compound; space group; functional; hyperbolic bandwidth [eV]; mean imaginary part of the interband dielectric function from 800 to 2500 nm
Y4CuGe8; Pmm2; r²SCAN; 0.00; 31
LaY2In; Immm; r²SCAN; 0.00; 33
Mg4PdPt3; R-3m; r²SCAN; 0.00; 29
LaY2Zr; R3m; r²SCAN; 0.00; 43
Ni9GeAs2; P4/mmm; r²SCAN; 0.00; 42
InZrTe2; R3m; r2SCAN+rVV10; 0.00; 18
CaPt6CuB2; P6/mmm; r²SCAN; 0.00; 32
Dy2B4C; Immm; r²SCAN; 0.00; 19
Sr2Cu2ZnAl; Ibam; r²SCAN; 0.00; 29
La2PTe; R-3m; r2SCAN+rVV10; 0.19; 5.6
Mn5Fe3; Cmmm; r²SCAN; 0.00; 37
BaCuN; P42/mmc; r²SCAN; 0.04; 3.0